Calculated properties

BaSnP2Se8 in P-3
functional: r2SCAN+rVV10
remark: without LO-TO splitting
highest zone-center phonon: 463 cm-1

cesium calcium hydride (Cs2CaH4) in I4/mmm
functional: HSE06
calculated band gap: 4.1 eV

La2Ir4As3P in P-4m2
functional: r²SCAN
elastic constant (C11): 253 GPa
elastic constant (C12): 120 GPa
elastic constant (C13): 123 GPa
elastic constant (C33): 270 GPa
elastic constant (C44): 79.5 GPa
elastic constant (C66): 78.2 GPa

lithium cobalt nitride (LiCoN) in Pmma, (100)-oriented surface
functional: r²SCAN
surface energy: 0.6 J/m2